With r2SCAN+U, we obtain for ZnFeGeO4 in P4122 a number of 3d electrons per zinc atom in filled states of 9.9, a barycentre of the filled part of the Zn 3d band referenced to the valence band edge E$_{v}$ of -5.60 eV, a number of 3d electrons per iron atom in filled states of 6.2, a barycentre of the filled part of the Fe 3d band referenced to the valence band edge E$_{v}$ of -3.46 eV, a number of 4s electrons per germanium atom in filled states of 0.6 and a barycentre of the filled part of the Ge 4s band referenced to the valence band edge E$_{v}$ of -9.16 eV. With DFT (r2SCAN), we obtain for Ca3BSbO3 in P63/mmc a static dielectric constant κ of 13. Calculations on alpha-PbO2-type tin dioxide (+2.4% isotropic strain within the (001) plane) with DFT (PBEsol) yield a lowest Γ-point phonon frequency excluding acoustic modes (imaginary reported as negative) of 134.6 cm^-1. Calculations on a substitutional N impurity at the Se site in orthorhombic bismuth selenide in Pnma (crystallographic site 4c, frac. coords. [0.22, 0.25, 0.3]) with r2SCAN+rVV10 with HSE06 band edges yield a number of singly occupied orbitals in the +3 charge state of 0.00, a number of singly occupied orbitals in the +2 charge state of 1, a number of singly occupied orbitals in the +1 charge state of 0.00 and a number of singly occupied orbitals in the -1 charge state of 0.00. With hybrid DFT (HSE06), we obtain for ordered YTe$_{0.5}$S$_{0.5}$ in R3m a DOS within ~0.2 eV of E$_{F}$ of 0.143 states/eV per atom, a Hill shear modulus of 50.70 GPa, an E$_{Hill}$ of 125.7 GPa, a relative total energy (P63/mmc phase taken as zero) of 7.59 meV per atom, a Hill-averaged Poisson ratio of 0.239 and a longitudinal sound velocity v$_{l}$ (polycrystalline) of 5.104 km s⁻¹. Calculations on the (110) surface of magnesium indium nitride (Mg$_{4}$In$_{2}$N) in I4$_{1}$/amd (4.6 Å thick) with DFT (PBEsol) yield an electron work function of 3.7 eV. Calculations on MnAlO(PO$_{4}$) in P2$_{1}$/c with r2SCAN+U yield a bulk-to-shear modulus ratio of 2.11, a compressional wave velocity of 6.57 km s⁻¹, a transverse sound velocity of 3.54 km s⁻¹, an average acoustic velocity of 3.95 km s⁻¹, a T$_{Debye}$ of 499 K and a minimum lattice thermal conductivity κ$_{min}$ of 1.4 W/mK. Calculations on manganese nickel silicide (MnNiSi$_{4}$) in P4/mmm with BEEF-vdW yield a DOS within ~0.2 eV of E$_{F}$ of 0.510 states/eV per atom. Calculations on sodium indium actinium bromide (NaIn$_{2}$AcBr$_{6}$) in R3 with r2SCAN+rVV10 shifted to the HSE06 gap yield a n$_{o}$(589 nm) of 2.03 and an index of refraction along c at a wavelength of 589 nm of 2.00. Calculations on calcium platinum oxide (Ca$_{6}$PtO$_{8}$) in Fm-3m with DFT (r2SCAN) yield a root-mean-square displacement of Ca along one axis at 0 K of 0.045 Å, a root-mean-square displacement of Pt along one axis at 0 K of 0.026 Å and a root-mean-square displacement of O along one axis at 0 K of 0.055 Å. Calculations on the V-Cd compound VCd$_{3}$ in Pm-3m with hybrid DFT (HSE06) yield a theoretical electronic band gap of 0.0 eV. Calculations on a substitutional Si impurity at the Sb site (site 3 of 4) in Sb$_{2}$S$_{3}$ (antimony trisulfide) in P-1 (substitution level 1/16) with r2SCAN+D3(BJ) yield an a-axis length of 6.149 Å, a lattice constant b of 8.941 Å, a lattice parameter c of 10.52 Å, an average distance from the impurity site to the 3 nearest atoms of 2.139 Å and a relative variation of the volume per atom of -1.019 %. With rVV10, we obtain for 2H-tantalum disulfide a DOS within ~0.4 eV of E$_{F}$ of 0.654 states/eV per atom. With DFT (r2SCAN), we obtain for a Ga–Sn defect pair ($\mathrm{Ga_{Si}}$–$\mathrm{Sn_{Si}}$) in diamond cubic silicon a binding energy (($\mathrm{Ga_{Si}}$–$\mathrm{Sn_{Si}}$)$^{-1}$ formed from $\mathrm{Ga_{Si}}^{-1}$ + $\mathrm{Sn_{Si}}^{0}$, > 0 is attractive) of -0.03 eV. Calculations on Im-3m Cr(110) deposited on F-43m GaSb(110) with r2SCAN+rVV10 yield a shortest interatomic distance across the interface of 2.52 Å and an interfacial dipole of 0.264 eV. Calculations on the Fe-Co-Pd compound Fe$_{5}$Co$_{4}$Pd in P4/m with hybrid DFT (HSE06) yield a theoretical electronic band gap of 0.0 eV. With r2SCAN + SOC, we obtain for free holes in TbAs (terbium arsenide) in Fm-3m (remark: The undoped crystal's own electrons and holes change the coefficient by 10 μV/K or more up to 10²⁰ per cm³ at 300 K, up to 10²¹ at 600 K and up to 10²¹ at 900 K, and the second set's often at heavier doping and lower temperature too. Those values, of which some even have their sign reversed, hang on the overlap, and on giving electrons and holes the same relaxation time. r2SCAN can close a real gap. In the DFT code and without spin-orbit coupling, HSE06 gives these bands no gap) a thermoelectric power (TEP) at 900 K with doping of 1e+18 per cubic centimetre of -18 μV/K, a thermoelectric power (TEP) at 900 K with doping of 1e+19 per cubic centimetre of -18 μV/K, a thermoelectric power (TEP) at 900 K with doping of 1e+20 per cubic centimetre of -14 μV/K and a thermoelectric power (TEP) at 900 K with doping of 1e+21 per cubic centimetre of 31 μV/K. With DFT (r2SCAN), we obtain for the (111) surface of molybdenum boride (Mo$_{3}$B$_{2}$) in P4/mbm a surface energy γ of 3.1 J/m^2. With r2SCAN with HSE06 band edges, we obtain for a substitutional Ge impurity at the As site in skutterudite iridium triarsenide (remark: Its formation energy is below zero at every Fermi level, so either the crystal takes up this defect in bulk, or a competing phase that would limit it isn't listed) a (0/-1) charge transition level above the VBM of 0.00 eV and a (0/-1) charge transition level below the CBM of 0.75 eV. Calculations on BiMnS$_{2}$Cl in Pnma with DFT (r2SCAN) yield a bulk-to-shear modulus ratio of 1.65, a compressional wave velocity of 3.74 km s⁻¹, a transverse sound velocity of 2.16 km s⁻¹, an average acoustic velocity of 2.40 km s⁻¹, a T$_{Debye}$ of 253 K and a minimum lattice thermal conductivity κ$_{min}$ of 0.56 W/mK. Calculations on KLiAuAs in R3m (on the lattice of KLiTlAs) with DFT-LDA yield a theoretical electronic band gap of 0.0 eV. With a calculation of effective masses (r2SCAN on HSE06's structure, without spin-orbit coupling), we obtain for Li$_{2}$GaGeO$_{3}$N in P2$_{1}$ an energy separation between the CBM and the opposite-spin conduction band edge of 0.00 eV, an energy of the next band above the CBM at the same k-point, relative to the CBM of 2.91 eV, a minimum splitting between the top two valence bands near the VBM of 0.18 eV, a minimum eigenvalue of the hole effective-mass tensor of 3.47 m0, a magnitude of the exchange splitting of the valence band edge of 0.00 eV and an energy separation to the next band at the valence band maximum of 0.32 eV. With MS-B86bl, we obtain for Si$_{5}$C in Imm2 (at 6 GPa) a theoretical electronic band gap of 0.0 eV. Calculations on Nb$_{3}$BrCl$_{7}$ in Cm with r2SCAN+rVV10 yield an energy above the convex hull of 6 meV per atom, a cohesive energy E$_{c}$ of 4.40 eV per atom and a crystal density of 4.00 g/cm3.